Crystal; Space group; Case; Theory; Remark; Result
Y3Cu4Al2; #12; -; r2SCAN; -; D(E) averaged from about 0.2 eV below to about 0.2 eV above EF 0.619 states/eV per atom
BaVN2; #64; -; r²SCAN with spin–orbit coupling; The undoped crystal's own electrons and holes change the coefficient by 10 μV/K or more up to 10¹⁸ per cm³ at 300 K, up to 10²⁰ at 600 K and up to 10²¹ at 900 K, and the second set's often at heavier doping and lower temperature too. Those values, of which some even have their sign reversed, hang on the gap, and on giving electrons and holes the same relaxation time. r2SCAN usually makes a gap too narrow; "undoped electrical conductivity over relaxation time along the a axis at 300 K 0.011 ×10¹⁸ per Ω m s; undoped electrical conductivity over relaxation time along the a axis at 600 K 0.64 ×10¹⁸ per Ω m s; undoped electrical conductivity over relaxation time along the a axis at 900 K 3.1 ×10¹⁸ per Ω m s; intrinsic b-axis conductivity normalised by the relaxation time τ at 300 K 0.0065 ×10¹⁸ per Ω m s; intrinsic b-axis conductivity normalised by the relaxation time τ at 600 K 0.35 ×10¹⁸ per Ω m s; intrinsic b-axis conductivity normalised by the relaxation time τ at 900 K 1.3 ×10¹⁸ per Ω m s"
silicon monoselenide; #36; -; r²SCAN+rVV10; -; "elastic modulus c11 152 GPa; elastic modulus c12 17.3 GPa; elastic modulus c13 2.8 GPa; elastic modulus c22 27.3 GPa; elastic modulus c23 6.7 GPa; elastic modulus c33 102 GPa"
SrCu3S3; #176; -; r2SCAN; -; "closest Cu–S contact distance 2.20 Å; closest Sr–S contact distance 3.01 Å"
Ca8NiAg2; #12; -; r2SCAN; -; "visible light transmittance of a 10 nm film 52 %; spectral extent of optical hyperbolicity 0.00 eV; average interband ε₂ between 800 and 2500 nm 31"
(1 1 0)-oriented Zr2AuZn surface; #123; 6.6 Å film; r²SCAN+SOC; -; electron work function 3.8 eV
Cs2TlUBr6; Pmmn; -; r²SCAN+U; -; local magnetic moment on U 2.77 μB
Ta2HfMoP4; #156; -; PET-MAD-S 1.6 (machine-learned potential); -; "GH 108.8 GPa; polycrystalline Young's modulus (Hill) 265.2 GPa; C11 248.9 GPa; C12 74.60 GPa; C13 117.0 GPa; C33 334.3 GPa"
stibnite-type BiSbSe3; -; H at an interstitial site; DD-RSH-CAM; further charges may be stable; "transition level ε(+/−) measured from the VBM 1.19 eV; transition level ε(+/−) measured down from the CBM 0.08 eV"
SrYMg4Co2; #38; on the lattice of SrYMg4Pt2; LDA; -; "D(E) averaged from about 0.2 eV below to about 0.2 eV above EF 0.896 states/eV per atom; maximum spin magnetic moment on a single atom 0.001 μB; electron spin polarization in an energy window around EF -7.78 %"
Ca2MnGaS5; Cmc21; at 600 K; r2SCAN; -; "cubic anharmonic force as a percentage of the harmonic force at classical thermal displacements 27; four-phonon percentage of the total scattering rate of heat-carrying phonons 13; percentage of lattice thermal conductivity from wave-like tunnelling 25"
Cu2CdGeTe4; C2; -; AM05; doubtful: it includes the strain energy of another functional's geometry; E − E(I-42m ordering) 10.66 meV atom⁻¹
LiCaNp2O8; #12; -; HSE06; -; largest sphere-integrated Np moment magnitude 0.88 μB
La2Ni15Al2; #166; -; r2SCAN; -; "La 5d partial density of states at the Fermi level per eV per La atom 0.38; La 4f partial density of states at the Fermi level per eV per La atom 0.054; Ni 3d partial density of states at the Fermi level per eV per Ni atom 0.88; Al 3p partial density of states at the Fermi level per eV per Al atom 0.28"
Ni2PtS4; #74; -; HSE06; -; calculated single-spin-channel band gap 1.03 eV
Hg5TeSe4; P3m1; -; r²SCAN+rVV10; -; mean atomic volume 30 Å3/atom
Ba3Ir2O9; #167; at 300 K; r2SCAN; -; "heat-carrier mean free path (median) 13 nm; median phonon group velocity (heat-carrying modes) 2.0 km s⁻¹; median τ of heat-carrying phonons 6.3 ps"
Ni19Ge12; #5; -; r2SCAN; -; "F_vib including zero-point energy at 50 K 33 meV atom⁻¹; F_vib including zero-point energy at 100 K 30 meV atom⁻¹; F_vib including zero-point energy at 200 K 12 meV atom⁻¹; F_vib including zero-point energy at 298 K -16 meV atom⁻¹; F_vib including zero-point energy at 600 K -144 meV atom⁻¹; F_vib including zero-point energy at 1000 K -374 meV atom⁻¹"
Si0.66Al0.26Ba0.08O1.01N0.52 glass; -; -; r²SCAN+rVV10; a learned potential made the glass; "harmonic specific heat at 100 K 0.211 J/(g K); harmonic specific heat at 150 K 0.344 J/(g K); harmonic specific heat at 200 K 0.461 J/(g K); harmonic specific heat at 250 K 0.559 J/(g K); harmonic specific heat at 300 K 0.641 J/(g K); harmonic specific heat at 400 K 0.763 J/(g K)"
Pt6CuGa; P4/mmm; -; r2SCAN; -; "closest Pt–Cu contact distance 2.74 Å; NN Pt–Pt separation 2.74 Å; closest Pt–Ga contact distance 2.75 Å"
Ce(CN2)Cl; P21/m; -; r2SCAN; -; "distance to the convex hull 0.0 meV atom⁻¹; E_coh 5.90 eV per atom; mass density 4.56 g/cm3"
NpNi2Si2; #139; -; HISS; -; "D(E) averaged from about 0.4 eV below to about 0.4 eV above EF 0.450 states/eV per atom; maximum spin magnetic moment on a single atom 3.021 μB"
CaIr2Zn4; #139; -; r2SCAN; -; "magnitude of the Zn quadrupole coupling constant 24.2 MHz; maximum zinc nuclear quadrupole resonance (NQR) frequency 6.52 MHz"
Ca3GeO5; #140; -; r2SCAN; -; "C33 185.9 GPa; C44 68.32 GPa; Poisson's ratio (Voigt–Reuss–Hill average) 0.247; aggregate compressional wave velocity VP 6.729 km s⁻¹; polycrystalline transverse sound velocity 3.901 km s⁻¹; ΘD (elastic) 550.6 K"